C8H5KO4 (space group Pca21, orthorhombic) | r²SCAN+rVV10 | in-plane electron mass: 3.8 m_0 | electron effective mass mn* (density of states): 8.8 m_0 | effective density of states in the conduction band at 300 K: 6.6e+20 cm⁻³ | energy separation between the two lowest conduction bands: 0.00 eV | hole effective mass mh*: 15 m_0 | hole effective mass parallel to the layers: 11 m_0
PtRb2Se2 (space group Immm, orthorhombic), +1.2% equibiaxial strain in (100) | DFT-PBEsol | lowest optical-branch frequency at the BZ center (negative for an imaginary mode): 50.88 1/cm | mean electronic dielectric constant ε∞: 6.030 | n_avg (long-wavelength limit, mean over directions): 2.456
Ga4MnNi3Y2 (space group P-4m2, tetragonal) | DFT-r2SCAN | Bader partial charge averaged over Y sites: 1.73 e | Bader partial charge averaged over Mn sites: 0.33 e | Bader partial charge averaged over Ni sites: -0.80 e | Bader partial charge averaged over Ga sites: -0.35 e
CoFe2P2W (space group Pmn21, orthorhombic) | r²SCAN with spin-orbit coupling, self-consistent | self-consistent r2SCAN magnetocrystalline anisotropy constant K: 3.83 MJ/m³ | self-consistent r2SCAN magnetic anisotropy energy per magnetic atom: 1.607 meV
IrNiTi (space group P63/mmc, hexagonal) | PBEsol with spin–orbit coupling | plasma frequency along the a axis: 3.7 eV | Drude plasma energy ħω_p in the c direction: 4.2 eV
Al5Hf (space group Cmmm, orthorhombic), uniaxial ε_[001] = +2%, ε⊥ = 0 | DFT-HSE06 | lowest optical-branch frequency at the BZ center (negative for an imaginary mode): 148.7 1/cm
SiTi3 (space group I4/mmm, tetragonal) | DFT-r2SCAN | unscreened free-carrier plasma energy ħω_p: 3.63 eV | lowest principal unscreened plasma frequency: 3.07 eV | lowest plasmon excitation energy: 17.51 eV | fraction of incident sunlight absorbed by an opaque specimen: 41 % | visible light transmission (VLT) through a 10 nm film: 21 % | spectral width of the indefinite-permittivity range: 0.00 eV
GaHf2Pd (space group P4/mmm, tetragonal) | DFT-r2SCAN | dNN(Hf–Pd): 2.88 angstrom | dNN(Hf–Ga): 2.90 angstrom
AlCl6Cs2Li (space group Fm-3m, cubic) | evGW0@r²SCAN | calculated minimum direct energy gap: 7.178 eV
palladium(II) disulfate (PdS2O7) (space group P21/c, monoclinic), (12-1) slab, top layer half a plane of O, then 2 O, half a plane of O and SO2 | DFT-r2SCAN | E_surf: 0.35 J/m2
film of Fm-3m Rh(100) on C2/m Ga2O3(100) | r²SCAN+rVV10 (remark: this method failed a lab check: work of separation) | interfacial work of separation: 1.24 J/m2
BiSb3Te6 (space group Cm, monoclinic) | r²SCAN+rVV10 and r²SCAN | effective LO phonon energy ħω_LO: 15 meV